Simulation summary

With DFT (r2SCAN), we obtain for Cu2MgSe4Ti (I-42m, No. 121) a formation energy relative to the convex hull of 73 meV/atom, a cohesion energy of 3.90 eV per atom and a density ρ of 4.69 g/cm³.

Calculations on NpO5Pb2 (Immm, No. 71) with r2SCAN+U yield a formation energy relative to the convex hull of 6 meV/atom and a density ρ of 9.26 g/cm³.

Calculations on C6H8Cl2CuN2 (C2/m, No. 12) with r2SCAN+rVV10 yield a formation energy relative to the convex hull of 241 meV/atom, a cohesion energy of 4.48 eV per atom and a density ρ of 2.07 g/cm³.

As measured, Sb6O13 (Fd-3m) has a formation enthalpy of -2806.8 kJ/mol (298 K). Calculations on Sb6O13 (P21/m) with DFT (r2SCAN) yield a formation energy relative to the convex hull of 56 meV/atom, a cohesion energy of 4.16 eV per atom, a density ρ of 5.69 g/cm³ and a formation energy with SOC of -1.398 eV per atom.

With r2SCAN+U, we obtain for CuO5PuSr (C2/c, No. 15) a formation energy relative to the convex hull of 170 meV/atom and a density ρ of 6.59 g/cm³.

With r2SCAN+U, we obtain for Rb3Zn2MnF9 (P-3m1) a formation energy relative to the convex hull of 0.0 meV/atom and a density ρ of 4.75 g/cm³.

Calculations on GaLaO2S (P4mm, No. 99) with DFT (r2SCAN) yield a formation energy relative to the convex hull of 80 meV/atom, a cohesion energy of 5.57 eV per atom and a density ρ of 5.37 g/cm³.

Calculations on F5TlU (P21/c, No. 14) with r2SCAN+U yield a formation energy relative to the convex hull of 7 meV/atom and a density ρ of 7.77 g/cm³.

In experiments on B2CaH8 (phase not stated), the density is 1.069 g/cm³. With DFT (r2SCAN), we obtain for B2CaH8 (P42/m, No. 84) a formation energy relative to the convex hull of 9 meV/atom, a cohesion energy of 3.41 eV per atom and a density ρ of 1.19 g/cm³.

Calculations on Rb2H2P2O6·2H2O (P21/c) with DFT (r2SCAN) yield a formation energy relative to the convex hull of 56 meV/atom, a cohesion energy of 4.19 eV per atom and a density ρ of 2.68 g/cm³.

With r2SCAN+rVV10, we obtain for C14H16O2 (P21, No. 4) a formation energy relative to the convex hull of 150 meV/atom, a cohesion energy of 4.89 eV per atom and a density ρ of 1.39 g/cm³.

With r2SCAN+U, we obtain for Ba2Fe6O11 (Pnnm, No. 58) a formation energy relative to the convex hull of 10 meV/atom and a density ρ of 4.88 g/cm³.

Calculations on NaAg2RhF6 (R-3) with DFT (r2SCAN) yield a formation energy relative to the convex hull of 0.0 meV/atom, a cohesion energy of 3.59 eV per atom and a density ρ of 5.64 g/cm³.

Calculations on Fr2MnI5 (I4mm) with r2SCAN+U+rVV10 yield a formation energy relative to the convex hull of 72 meV/atom, a density ρ of 4.96 g/cm³ and a formation energy with SOC of -1.144 eV per atom.

Experimentally, F3Fe (D0_12, R-3c) has a density of 3.52 g/cm³. Calculations on pyrochlore F3Fe with r2SCAN+U yield a formation energy relative to the convex hull of 31 meV/atom and a density ρ of 2.69 g/cm³.

When AlF3 (R-3c) is measured, the cohesive energy is 2067.5 kJ/mol (298 K, enthalpy of atomisation at 298.15 K). When AlF3 (trigonal, R-3c) is measured, the density is 3.1 g/cm³. Calculations on AlF3 (Im-3) with DFT (r2SCAN) yield a formation energy relative to the convex hull of 0.0 meV/atom, a cohesion energy of 5.42 eV per atom and a density ρ of 3.16 g/cm³.

With r2SCAN+U, we obtain for FeO8P2Yb (C2/m, No. 12) a formation energy relative to the convex hull of 39 meV/atom and a density ρ of 4.90 g/cm³.

Calculations on Rb3Sc(PO4)2 (P-3m1) with DFT (r2SCAN) yield a formation energy relative to the convex hull of 0.0 meV/atom, a cohesion energy of 5.31 eV per atom and a density ρ of 3.83 g/cm³.

With DFT (r2SCAN), we obtain for CsF6K2Tl3 (C2/m, No. 12) a formation energy relative to the convex hull of 34 meV/atom, a cohesion energy of 3.52 eV per atom, a density ρ of 5.94 g/cm³ and a formation energy with SOC of -2.316 eV per atom.

Calculations on AuCsH6Si (P1, No. 1) with DFT (r2SCAN) yield a formation energy relative to the convex hull of 44 meV/atom, a cohesion energy of 2.65 eV per atom, a density ρ of 3.92 g/cm³ and a formation energy with SOC of -0.114 eV per atom.

When YCu3S3 (trigonal, P-3) is measured, the density is 4.7 g/cm³ (pycnometric). Calculations on YCu3S3 (P-31m) with DFT (r2SCAN) yield a formation energy relative to the convex hull of 0.0 meV/atom, a cohesion energy of 4.54 eV per atom and a density ρ of 5.12 g/cm³.

With DFT (r2SCAN), we obtain for Ba2O7SrTi2 (I4/mmm, No. 139) a formation energy relative to the convex hull of 10 meV/atom, a cohesion energy of 6.27 eV per atom and a density ρ of 5.69 g/cm³.

Calculations on Cd3Mg2S4Te (I-4m2, No. 119) with r2SCAN+rVV10 yield a formation energy relative to the convex hull of 51 meV/atom, a cohesion energy of 3.29 eV per atom, a density ρ of 4.16 g/cm³ and a formation energy with SOC of -1.044 eV per atom.

Calculations on F4FeRb (Pmmn, No. 59) with r2SCAN+U yield a formation energy relative to the convex hull of 0.0 meV/atom and a density ρ of 3.94 g/cm³.

Calculations on As4Cu3H2K4O16 (P21/c, No. 14) with r2SCAN+U yield a formation energy relative to the convex hull of 0.0 meV/atom and a density ρ of 3.73 g/cm³.

As measured, GePbS4Tl2 (P21/c) has a density of 6.38 g/cm³ (monoclinic, calculated from X-ray cell). Calculations on GePbS4Tl2 (P21/c, No. 14) with r2SCAN+rVV10 yield a formation energy relative to the convex hull of 0.0 meV/atom, a cohesion energy of 3.58 eV per atom, a density ρ of 6.44 g/cm³ and a formation energy with SOC of -0.492 eV per atom.

Calculations on RaFeAtO6 (P312) with r2SCAN+U yield a formation energy relative to the convex hull of 40 meV/atom, a density ρ of 6.52 g/cm³ and a formation energy with SOC of -1.302 eV per atom.

Calculations on FLi2O2Sc (Pmmn, No. 59) with DFT (r2SCAN) yield a formation energy relative to the convex hull of 35 meV/atom, a cohesion energy of 5.48 eV per atom and a density ρ of 3.18 g/cm³.

Calculations on Cs2SrTa6Cl18 (R-3) with r2SCAN+rVV10 yield a formation energy relative to the convex hull of 0.0 meV/atom, a cohesion energy of 4.74 eV per atom, a density ρ of 5.13 g/cm³ and a formation energy with SOC of -1.881 eV per atom.

With DFT (r2SCAN), we obtain for CaMg3O10Si3 (P-1, No. 2) a formation energy relative to the convex hull of 59 meV/atom, a cohesion energy of 6.01 eV per atom and a density ρ of 3.28 g/cm³.

With DFT (r2SCAN), we obtain for Hg2O5Te (Pna21, No. 33) a formation energy relative to the convex hull of 10 meV/atom, a cohesion energy of 2.92 eV per atom, a density ρ of 9.25 g/cm³ and a formation energy with SOC of -0.729 eV per atom.

Calculations on BiI6RbV (P312, No. 149) with r2SCAN+U+rVV10 yield a formation energy relative to the convex hull of 48 meV/atom, a density ρ of 4.64 g/cm³ and a formation energy with SOC of -0.786 eV per atom.